Computed values

Q: What does Stillinger-Weber (force field) give for Cd3Zn3S2Se4 (Pm, no. 6) (+0.8% equibiaxial strain in (001))?
A: The strain energy is 1.288 meV/atom and the average in-plane stress (σ_xx + σ_yy)/2 (tensile > 0) is 1.050 GPa.

Task: estimate the DFT-r2SCAN result for Mg2CdZnTe4 (Cm, no. 8) (-1.5% strain applied along the [010] axis).
Answer: strain energy 1.018 meV/atom and tension-positive uniaxial stress -0.669 GPa

Task: estimate the MACE-MPA-0 (machine-learned potential) result for ZnV2O6 (Amm2, no. 38) (+1% equibiaxial strain in (001)).
Answer: strain energy 1.496 meV/atom and average in-plane stress (σ_xx + σ_yy)/2 (tensile > 0) 1.501 GPa

Q: What does CHGNet 0.3.0+D3(BJ) (machine-learned potential) give for Ba3Lu4O9 (R3) (+2.25% shear strain between [1-100] and [0001])?
A: The strain energy is 0.973 meV/atom and the σ_shear is 0.859 GPa.

Q: What does MACE-MPA-0 (machine-learned potential) give for Ti2SiMoC4 (P3m1, no. 156) (-2% equibiaxial strain in (0001))?
A: The strain energy is 9.551 meV/atom and the average in-plane stress (σ_xx + σ_yy)/2 (tensile > 0) is -6.351 GPa.

Q: What does DFT-HSE06 give for Ti3TaNb2W3Al3 (Imm2) (+2% biaxial strain in the (001) plane)?
A: The strain energy is 9.196 meV/atom and the average in-plane stress (σ_xx + σ_yy)/2 (tensile > 0) is 4.513 GPa.

Q: What does r²SCAN+D3(BJ) give for W3MoS2Se6 (P3m1, no. 156) (+1.5% biaxial strain parallel to (0001), zero out-of-plane strain)?
A: The strain energy is 7.000 meV/atom and the average in-plane stress (σ_xx + σ_yy)/2 (tensile > 0) is 3.661 GPa.

Q: What does rigid-ion Morse (force field) give for MgMnO2 (P21/m, no. 11) ([100]–[010] shear strain: +2.25%)?
A: The strain energy is 1.377 meV/atom and the σ_shear is 1.920 GPa.

Task: estimate the DFT-PBEsol result for Hg3Zn3S4Se2 (P3m1) (-0.75% uniaxial strain along [11-20]).
Answer: strain energy 0.257 meV/atom and tension-positive uniaxial stress -0.399 GPa

Q: What does DFT-PBEsol give for Mg2Cd4TeSSe4 (C2/m, no. 12) (-2.25% biaxial strain parallel to (001), zero out-of-plane strain)?
A: The strain energy is 11.34 meV/atom and the average in-plane stress (σ_xx + σ_yy)/2 (tensile > 0) is -3.853 GPa.

Q: What does SevenNet-l3i5 (machine-learned potential) give for CsKAg2O4 (C2, no. 5) (-3% equibiaxial strain in (001))?
A: The strain energy is 6.171 meV/atom and the average in-plane stress (σ_xx + σ_yy)/2 (tensile > 0) is -1.490 GPa.

Task: estimate the r²SCAN+D4+SOC result for CaAgSb (Pnma) (+0.5% biaxial strain in the (001) plane).
Answer: strain energy 0.355 meV/atom and average in-plane stress (σ_xx + σ_yy)/2 (tensile > 0) 0.455 GPa

Task: estimate the OFR2 result for AlB2N3 (P-4m2, no. 115) (+1.5% equibiaxial strain in (001)).
Answer: strain energy 5.828 meV/atom and average in-plane stress (σ_xx + σ_yy)/2 (tensile > 0) 8.691 GPa

Q: What does MACE-MPA-0 (machine-learned potential) give for high-temperature La2WO6 (-2.25% biaxial strain parallel to (001), zero out-of-plane strain)?
A: The strain energy is 14.16 meV/atom and the average in-plane stress (σ_xx + σ_yy)/2 (tensile > 0) is -6.815 GPa.

Q: What does DFT (LDA) give for ScV2 (P6/mmm) (+2% biaxial strain in the (0001) plane) (remark: doubtful)?
A: The strain energy is 9.206 meV/atom.

Task: estimate the SevenNet-l3i5 (machine-learned potential) result for SmNi2P2 (Fmmm) (+2% biaxial strain in the (001) plane).
Answer: strain energy 6.907 meV/atom and average in-plane stress (σ_xx + σ_yy)/2 (tensile > 0) 3.763 GPa

Q: What does PET-OMat-S (machine-learned potential) give for L10 MnGa (P4/mmm) (+3% uniaxial strain along [110], other dimensions held) (remark: not the ground state; doubtful: it relaxed to a cell whose proportions differ from the given one's by over 8%)?
A: The strain energy is 5.398 meV/atom and the tension-positive uniaxial stress is 4.156 GPa.

Q: What does MS2 give for CdHgS2 (P3m1, no. 156) (+2.4% equibiaxial strain in (0001))?
A: The strain energy is 7.746 meV/atom and the average in-plane stress (σ_xx + σ_yy)/2 (tensile > 0) is 2.089 GPa.

Task: estimate the r²SCAN+rVV10 result for Fr2AgAsCl6 (Fm-3m, no. 225) (+1.2% equibiaxial strain in (001)).
Answer: strain energy 1.363 meV/atom and average in-plane stress (σ_xx + σ_yy)/2 (tensile > 0) 0.619 GPa

Task: estimate the MACE-MPA-0 (machine-learned potential) result for TiCoSi (P-62m) (-4.5% biaxial strain in the (10-10) plane).
Answer: strain energy 54.43 meV/atom and average in-plane stress (σ_xx + σ_yy)/2 (tensile > 0) -15.91 GPa

Task: estimate the MACE-MPA-0 (machine-learned potential) result for TiRhCu (C2/c) (+3% biaxial strain in the (010) plane).
Answer: strain energy 23.31 meV/atom and average in-plane stress (σ_xx + σ_yy)/2 (tensile > 0) 8.398 GPa

Task: estimate the rigid-ion Morse (force field) result for TiSiO4 (I-4, no. 82) (+3% equibiaxial strain in (001)).
Answer: strain energy 9.485 meV/atom and average in-plane stress (σ_xx + σ_yy)/2 (tensile > 0) 2.498 GPa

Q: What does MACE-MPA-0 (machine-learned potential) give for Cu2ZnGeTe4 (I-42m, no. 121) (-4.5% strain applied along the [110] axis)?
A: The strain energy is 8.922 meV/atom and the tension-positive uniaxial stress is -2.206 GPa.

Q: What does DFT-PBEsol give for γ-Si3N4 (Fd-3m, no. 227) (+2.4% strain applied along the [001] axis)?
A: The strain energy is 6.255 meV/atom and the tension-positive uniaxial stress is 10.11 GPa.